{"compound": "CsTmZnSe3", "space_group": "Cmcm", "system": "Cs on Tm's site", "method": "r2SCAN+rVV10 with HSE06 band edges", "remark": "further charges may be stable", "zero phonon line (electron capture at charge -1) [eV]": 1.82, "relaxation energy (electron capture at charge -1) [eV]": 0.61, "mean phonon energy (electron capture at charge -1) [meV]": 17, "lower bound on the Huang Rhys factor (electron capture at charge -1)": 37.0, "classical barrier to nonradiative capture (electron capture at charge -1) [eV]": 0.59, "emission peak if radiative (electron capture at charge -1) [eV]": 1.21}